Calculations on Cs₄RhPtF₁₂ in P3̄m1, no. 164 with DFT-PBE yield a unit cell volume of 365.0 Å³ and a number of formula units Z of 1.

Calculations on AlBNP in P3m1, no. 156 with DFT (LDA) yield a unit cell volume of 103.1 Å³ and a number of atoms in the cell of 8.